Calculated properties

compound  symmetry  functional  result
Al3InO8Zn2  R-3m, #166  DFT (PBEsol)  unit cell volume (hexagonal axes, 42 atoms) 430.5 Å³
N3NbTiW  P-6, #174  r2SCAN+SOC  unit cell volume 60.94 Å³; number of formula units Z 1
La4Pt2Zn3Ag3  Fmm2  r2SCAN+D3(BJ)-ATM  unit cell volume (48 atoms) 1110 Å³
MgPd3Pt2  P-3m1, #164  DFT (PBEsol)  unit cell volume (6 atoms) 90.01 Å³
ClOSb  Pnma, #62  DFT (r2SCAN)  unit cell volume 299.3 Å³; number of atoms in the cell 12
Nb2W3Mo4  P-3m1  HISS  unit cell volume (Z = 1) 143.2 Å³
Ca4CdSe6Sr  C2/m, #12  DFT (r2SCAN)  unit cell volume (Z = 2) 634.2 Å³
Ir10NiAg  I4/mmm  hybrid DFT (HSE06)  unit cell volume (24 atoms) 335.6 Å³
Bi2La2O3Ti2  I4/mmm, #139  DFT (r2SCAN)  unit cell volume 364.9 Å³; number of formula units Z 2
BC3Nb3Ta  Cm, #8  DFT (PBEsol)  unit cell volume 172.7 Å³; number of formula units Z 2
VGaO3  R32  DFT (PBEsol)  unit cell volume (hexagonal axes, Z = 6) 294.6 Å³
CSi3  P3m1, #156  DFT (PBEsol)  unit cell volume 57.94 Å³; number of formula units Z 1; volume per atom 14.49 Å³
Ga5Ru6Ta  Cmmm, #65  DFT (r2SCAN)  unit cell volume (Z = 2) 331.7 Å³
ZrS2  Pca21  DFT (PBEsol)  unit cell volume 232.5 Å³; number of formula units Z 4
LiBeB4N5  Pbcm  r2SCAN+rVV10  unit cell volume (44 atoms) 396.4 Å³; volume per atom 9.010 Å³
As2Sb4Te3  C2, #5  r2SCAN+D4  unit cell volume 526.5 Å³; number of formula units Z 2; volume per atom 29.25 Å³